{"compound": "Al2BNdOs2", "space_group": "P4/mmm, tetragonal", "method": "PBEsol+SOC", "remark": "doubtful", "total spin moment [μB per formula unit]": 0.00}
{"compound": "Fe4GeHfZn2", "space_group": "P4/mmm, tetragonal", "method": "PBEsol+SOC", "remark": "another spin order may be lower", "net magnetic moment [μB per formula unit]": 5.53}
{"compound": "CsO2Sc", "space_group": "Pbca, orthorhombic", "method": "DFT (r2SCAN)", "M_tot [μB per formula unit]": 0.00}
{"compound": "FeNbO6Sn2", "space_group": "P4/mmm, tetragonal", "method": "HSEsol", "remark": "another spin order may be lower", "total magnetic moment [μB/formula unit]": 5.0}
{"compound": "Li4S7Ta2", "space_group": "Cm, monoclinic", "method": "DFT (r2SCAN)", "total spin moment [μB per formula unit]": 0.00}
{"compound": "O6RuSrTe", "space_group": "P-31c, trigonal", "method": "hybrid DFT (HSE06)", "remark": "another spin order may be lower", "total spin moment [μB/formula unit]": 2.00}
{"compound": "Cl3H3IP", "space_group": "P1, triclinic", "method": "r2SCAN+D4", "magnetic moment [μB/formula unit]": 0.00}
{"compound": "B1 OSr", "method": "HSEsol", "magnetic moment [μB/formula unit]": 0.00}
{"compound": "Be4Te5Zn", "space_group": "I-4, tetragonal", "method": "r2SCAN+rVV10", "net moment m per formula unit [Bohr magnetons]": 0.00}
{"compound": "B2Fe2Mn3", "space_group": "Amm2, orthorhombic", "method": "DFT (r2SCAN)", "remark": "the magnetic order is undecided", "net magnetic moment [μB/formula unit]": 0.00}
{"compound": "PdSr", "space_group": "Cmcm, orthorhombic", "method": "DFT (r2SCAN)", "total magnetic moment per formula unit [μB]": 0.00}
{"compound": "O6Sc2TiY", "space_group": "R32, rhombohedral", "method": "BLYP", "remark": "another spin order may be lower", "net moment per formula unit [μB]": 1.0}
{"compound": "BiCd2O6Sb", "space_group": "R3, rhombohedral", "method": "r2SCANh", "magnetic moment per formula unit [μB]": 0.00}
{"compound": "MnO7P2Sr", "space_group": "P2_1/c, monoclinic", "method": "r2SCAN+U", "net magnetic moment [μB/formula unit]": 0.00}
{"compound": "Au2SnF8", "space_group": "P-1", "method": "DFT (r2SCAN)", "magnetic moment [μB/formula unit]": 0.00}
{"compound": "CEuN2", "space_group": "R-3m, rhombohedral", "method": "r2SCAN+rVV10", "total spin moment [μB per formula unit]": 7.0}
{"compound": "IrNiSi", "space_group": "Pnma, orthorhombic", "method": "DFT (r2SCAN)", "magnetic moment per formula unit [μB]": 0.00}
{"compound": "ScMn2Pd9", "space_group": "P4/mmm", "method": "DFT (r2SCAN)", "magnetic moment per formula unit [μB]": 0.00}
{"compound": "BeH3Li", "space_group": "C2/c, monoclinic", "method": "DFT (PBE)", "net moment [μB/formula unit]": 0.00}
{"compound": "FeGe3O8Rb", "space_group": "C2, monoclinic", "method": "DFT (r2SCAN)", "net moment m per formula unit [Bohr magnetons]": 0.00}
{"compound": "FeInTe2", "space_group": "Fdd2, orthorhombic", "method": "r2SCAN+rVV10", "magnetic moment [μB/formula unit]": 0.00}
{"compound": "CTi2", "space_group": "R-3m, rhombohedral", "method": "DFT (r2SCAN)", "net moment m per formula unit [Bohr magnetons]": 0.00}
{"compound": "CoFe2Pt", "space_group": "R3m, rhombohedral", "method": "WC", "remark": "another spin order may be lower", "total magnetic moment per formula unit [μB]": 7.43}
{"compound": "O6TeThZn", "space_group": "P-31c, trigonal", "method": "hybrid DFT (HSE06)", "total spin moment per formula unit [μB]": 0.00}
{"compound": "LaCo4Zn8", "space_group": "I4/mmm", "method": "DFT (r2SCAN)", "total spin moment [μB per formula unit]": 0.00}
{"compound": "BaLa2O2", "space_group": "I4/mmm, tetragonal", "method": "r2SCAN+rVV10", "total spin moment per formula unit [μB]": 0.00}
{"compound": "Ca4CuH12Rh3", "space_group": "Im-3m, cubic", "method": "DFT (r2SCAN)", "M_tot [μB per formula unit]": 0.00}
{"compound": "ZrMoSe4", "space_group": "C2/m", "method": "r2SCAN+rVV10", "remark": "another spin order may be lower", "net magnetic moment [μB/formula unit]": 2.01}
{"compound": "CuNbS2", "space_group": "R3m, rhombohedral", "method": "optB86b-vdW", "total spin moment [μB/formula unit]": 0.00}
{"compound": "LaNi7O12", "space_group": "Im-3, cubic", "method": "DFT (PBEsol)", "remark": "another spin order may be lower", "magnetic moment [μB/formula unit]": 4.08}
{"compound": "AlO3Ti", "space_group": "Pnma, orthorhombic", "method": "BEEF-vdW", "remark": "other calculations of this phase find no net moment", "magnetic moment [μB/formula unit]": 1.0}
{"compound": "Mg3MoN4", "space_group": "P2/c", "method": "DFT (r2SCAN)", "total spin moment per formula unit [μB]": 0.00}